We ran r2SCAN on InAlBSb3 (Cm, #8) (remark: doubtful: the result may have an error that comes from the set-up or the analysis) and found that its mean distance between the Sb site and its first-shell neighbors is 2.494 Å.